Simulation summary

Crystal	Symmetry	System	Functional	Remark	Result
CdI2-type SiS<sub>2</sub>	-	hole transport	r2SCAN + SOC	-	Seebeck coefficient at 300 K (doping 1e+18 per cm³) 680 μV/K; Seebeck coefficient at 300 K (doping 1e+19 per cm³) 482 μV/K; Seebeck coefficient at 300 K (doping 1e+20 per cm³) 288 μV/K; Seebeck coefficient at 300 K (doping 1e+21 per cm³) 121 μV/K
ScMo<sub>2</sub>O<sub>7</sub>F	P2/c	hole transport	HSE06 + SOC	-	Seebeck coefficient at 300 K (doping 1e+18 per cm³) 649 μV/K; Seebeck coefficient at 300 K (doping 1e+19 per cm³) 451 μV/K; Seebeck coefficient at 300 K (doping 1e+20 per cm³) 254 μV/K; Seebeck coefficient at 300 K (doping 1e+21 per cm³) 88 μV/K
BiS<sub>2</sub>	C2/m	hole transport	HSE06 + SOC	-	Seebeck coefficient at 300 K (doping 1e+18 per cm³) 668 μV/K; Seebeck coefficient at 300 K (doping 1e+19 per cm³) 470 μV/K; Seebeck coefficient at 300 K (doping 1e+20 per cm³) 275 μV/K; Seebeck coefficient at 300 K (doping 1e+21 per cm³) 104 μV/K
Y<sub>2</sub>TeS<sub>2</sub>	Immm	electrons as charge carriers	r2SCAN + SOC	-	Seebeck coefficient at 300 K (doping 1e+18 per cm³) -513 μV/K; Seebeck coefficient at 300 K (doping 1e+19 per cm³) -322 μV/K; Seebeck coefficient at 300 K (doping 1e+20 per cm³) -159 μV/K; Seebeck coefficient at 300 K (doping 1e+21 per cm³) -61 μV/K
Ag(C<sub>4</sub>H<sub>4</sub>N<sub>2</sub>)(NO<sub>2</sub>)	C2/c	electrons as charge carriers	r2SCAN + SOC	-	Seebeck coefficient at 300 K (doping 1e+18 per cm³) -543 μV/K; Seebeck coefficient at 300 K (doping 1e+19 per cm³) -347 μV/K; Seebeck coefficient at 300 K (doping 1e+20 per cm³) -166 μV/K; Seebeck coefficient at 300 K (doping 1e+21 per cm³) -72 μV/K
Rb2PbCr2O8	R-3m	electrons	HSE06 + SOC	-	Seebeck coefficient at 300 K (doping 1e+18 per cm³) -602 μV/K; Seebeck coefficient at 300 K (doping 1e+19 per cm³) -404 μV/K; Seebeck coefficient at 300 K (doping 1e+20 per cm³) -208 μV/K; Seebeck coefficient at 300 K (doping 1e+21 per cm³) -43 μV/K
AgP<sub>3</sub>O<sub>8</sub>	C2/m	hole transport	HSE06 + SOC	The holes are so heavy that they may hop rather than move in bands, which the calculation assumes	Seebeck coefficient at 300 K (doping 1e+18 per cm³) 819 μV/K; Seebeck coefficient at 300 K (doping 1e+19 per cm³) 621 μV/K; Seebeck coefficient at 300 K (doping 1e+20 per cm³) 422 μV/K; Seebeck coefficient at 300 K (doping 1e+21 per cm³) 224 μV/K
Ga<sub>2</sub>TiO<sub>5</sub>	P2<sub>1</sub>	hole transport	r2SCAN + SOC	-	Seebeck coefficient at 300 K (doping 1e+18 per cm³) 597 μV/K; Seebeck coefficient at 300 K (doping 1e+19 per cm³) 399 μV/K; Seebeck coefficient at 300 K (doping 1e+20 per cm³) 211 μV/K; Seebeck coefficient at 300 K (doping 1e+21 per cm³) 84 μV/K
Ba<sub>6</sub>Ge<sub>2</sub>NF	P2<sub>1</sub>/c	hole transport	r2SCAN + SOC	The undoped crystal's own electrons and holes change the coefficient by 10 μV/K or more up to 10¹⁸ per cm³ at 600 K and up to 10¹⁹ at 900 K, and the second set's often at heavier doping and lower temperature too. Those values hang on the gap, and on giving electrons and holes the same relaxation time. r2SCAN usually makes a gap too narrow. HSE06 gives these bands a gap of 0.78 eV	Seebeck coefficient at 300 K (doping 1e+18 per cm³) 606 μV/K; Seebeck coefficient at 300 K (doping 1e+19 per cm³) 409 μV/K; Seebeck coefficient at 300 K (doping 1e+20 per cm³) 220 μV/K; Seebeck coefficient at 300 K (doping 1e+21 per cm³) 75 μV/K
Ag<sub>2</sub>TeS<sub>3</sub>	Cc	electrons as charge carriers	HSE06 + SOC	-	Seebeck coefficient at 300 K (doping 1e+18 per cm³) -570 μV/K; Seebeck coefficient at 300 K (doping 1e+19 per cm³) -373 μV/K; Seebeck coefficient at 300 K (doping 1e+20 per cm³) -181 μV/K; Seebeck coefficient at 300 K (doping 1e+21 per cm³) -53 μV/K
Mg<sub>4</sub>Se<sub>3</sub>S	R3m	electrons as charge carriers	r2SCAN + SOC	-	Seebeck coefficient at 300 K (doping 1e+18 per cm³) -308 μV/K; Seebeck coefficient at 300 K (doping 1e+19 per cm³) -132 μV/K; Seebeck coefficient at 300 K (doping 1e+20 per cm³) -36 μV/K
Sn<sub>3</sub>SeS<sub>3</sub>	P2<sub>1</sub>/m	electrons as charge carriers	HSE06 + SOC	-	Seebeck coefficient at 300 K (doping 1e+18 per cm³) -289 μV/K; Seebeck coefficient at 300 K (doping 1e+19 per cm³) -157 μV/K; Seebeck coefficient at 300 K (doping 1e+20 per cm³) -89 μV/K; Seebeck coefficient at 300 K (doping 1e+21 per cm³) -57 μV/K
Na2Ba2B10O17(OH)2	C2	electrons	HSE06 + SOC	-	Seebeck coefficient at 300 K (doping 1e+18 per cm³) -437 μV/K; Seebeck coefficient at 300 K (doping 1e+19 per cm³) -244 μV/K; Seebeck coefficient at 300 K (doping 1e+20 per cm³) -87 μV/K; Seebeck coefficient at 300 K (doping 1e+21 per cm³) -18 μV/K
TlBr2	Pnna	holes	r2SCAN + SOC	-	Seebeck coefficient at 300 K (doping 1e+18 per cm³) 655 μV/K; Seebeck coefficient at 300 K (doping 1e+19 per cm³) 458 μV/K; Seebeck coefficient at 300 K (doping 1e+20 per cm³) 266 μV/K; Seebeck coefficient at 300 K (doping 1e+21 per cm³) 96 μV/K
Cu<sub>2</sub>WSe<sub>4</sub>	P-42m	hole transport	HSE06 + SOC	-	Seebeck coefficient at 300 K (doping 1e+18 per cm³) 563 μV/K; Seebeck coefficient at 300 K (doping 1e+19 per cm³) 367 μV/K; Seebeck coefficient at 300 K (doping 1e+20 per cm³) 189 μV/K; Seebeck coefficient at 300 K (doping 1e+21 per cm³) 72 μV/K
AgAsTeO<sub>6</sub>	P-31c	electrons as charge carriers	r2SCAN + SOC	The undoped crystal's own electrons and holes change the coefficient by 10 μV/K or more up to 10¹⁸ per cm³ at 900 K, and the second set's often at heavier doping and lower temperature too. Those values hang on the gap, and on giving electrons and holes the same relaxation time. r2SCAN usually makes a gap too narrow. HSE06 gives these bands a gap of 2.06 eV	Seebeck coefficient at 300 K (doping 1e+18 per cm³) -363 μV/K; Seebeck coefficient at 300 K (doping 1e+19 per cm³) -177 μV/K; Seebeck coefficient at 300 K (doping 1e+20 per cm³) -51 μV/K
Ba2PtHfO6	Fm-3m	holes	HSE06 + SOC	-	Seebeck coefficient at 300 K (doping 1e+18 per cm³) 697 μV/K; Seebeck coefficient at 300 K (doping 1e+19 per cm³) 498 μV/K; Seebeck coefficient at 300 K (doping 1e+20 per cm³) 303 μV/K; Seebeck coefficient at 300 K (doping 1e+21 per cm³) 128 μV/K
Bi2Ge3O9	P63/m	holes	r2SCAN + SOC	-	Seebeck coefficient at 300 K (doping 1e+18 per cm³) 558 μV/K; Seebeck coefficient at 300 K (doping 1e+19 per cm³) 361 μV/K; Seebeck coefficient at 300 K (doping 1e+20 per cm³) 177 μV/K; Seebeck coefficient at 300 K (doping 1e+21 per cm³) 50 μV/K
Sc<sub>2</sub>GeO<sub>5</sub>	C2/c	hole transport	r2SCAN + SOC	-	Seebeck coefficient at 300 K (doping 1e+18 per cm³) 664 μV/K; Seebeck coefficient at 300 K (doping 1e+19 per cm³) 465 μV/K; Seebeck coefficient at 300 K (doping 1e+20 per cm³) 267 μV/K
Li<sub>2</sub>SnTeO<sub>6</sub>	Pnn2	hole transport	r2SCAN + SOC	-	Seebeck coefficient at 300 K (doping 1e+18 per cm³) 659 μV/K; Seebeck coefficient at 300 K (doping 1e+19 per cm³) 461 μV/K; Seebeck coefficient at 300 K (doping 1e+20 per cm³) 266 μV/K; Seebeck coefficient at 300 K (doping 1e+21 per cm³) 99 μV/K
BiSbTe<sub>3</sub>	P2<sub>1</sub>/m	hole transport	HSE06 + SOC	-	Seebeck coefficient at 300 K (doping 1e+18 per cm³) 574 μV/K; Seebeck coefficient at 300 K (doping 1e+19 per cm³) 388 μV/K; Seebeck coefficient at 300 K (doping 1e+20 per cm³) 210 μV/K; Seebeck coefficient at 300 K (doping 1e+21 per cm³) 53 μV/K
Ca<sub>4</sub>GeSi	R-3m	electrons as charge carriers	HSE06 + SOC	-	Seebeck coefficient at 300 K (doping 1e+18 per cm³) -469 μV/K; Seebeck coefficient at 300 K (doping 1e+19 per cm³) -274 μV/K; Seebeck coefficient at 300 K (doping 1e+20 per cm³) -109 μV/K; Seebeck coefficient at 300 K (doping 1e+21 per cm³) -31 μV/K
SrV<sub>2</sub>O<sub>6</sub>	P-31m	electrons as charge carriers	r2SCAN + SOC	-	Seebeck coefficient at 300 K (doping 1e+18 per cm³) -703 μV/K; Seebeck coefficient at 300 K (doping 1e+19 per cm³) -504 μV/K; Seebeck coefficient at 300 K (doping 1e+20 per cm³) -306 μV/K; Seebeck coefficient at 300 K (doping 1e+21 per cm³) -112 μV/K
ZnSe	R3m	electrons as charge carriers	r2SCAN + SOC	-	Seebeck coefficient at 300 K (doping 1e+18 per cm³) -235 μV/K; Seebeck coefficient at 300 K (doping 1e+19 per cm³) -82 μV/K; Seebeck coefficient at 300 K (doping 1e+20 per cm³) -22 μV/K